Nb3 Ru1 V1 (space group C2/m, monoclinic) / DFT (r2SCAN) / ε<sub>2</sub>^inter(0.5 eV) 120 / ε<sub>2</sub>^inter(0.75 eV) 66 / ε<sub>2</sub>^inter(1 eV) 53 / ε<sub>2</sub>^inter(1.25 eV) 45 / ε<sub>2</sub>^inter(1.5 eV) 40 / ε<sub>2</sub>^inter(2 eV) 32
P1 Pt1 Te2 Y4 (space group P2/m, monoclinic) / r²SCAN+rVV10 / ε<sub>2</sub>^inter(3 eV) 11 / ε<sub>2</sub>^inter(5 eV) 10
Sb1 Sr2 (space group I4/mmm, tetragonal) / r²SCAN+rVV10 / ε<sub>2</sub>^inter(3 eV) 14 / ε<sub>2</sub>^inter(5 eV) 5.2
Ca6Bi2NS (space group Fm-3m) / r²SCAN+rVV10 / ε<sub>2</sub>^inter(0.5 eV) 9.3 / ε<sub>2</sub>^inter(0.75 eV) 6.1 / ε<sub>2</sub>^inter(1 eV) 5.7 / ε<sub>2</sub>^inter(1.25 eV) 3.4 / ε<sub>2</sub>^inter(1.5 eV) 1.4 / ε<sub>2</sub>^inter(2 eV) 0.69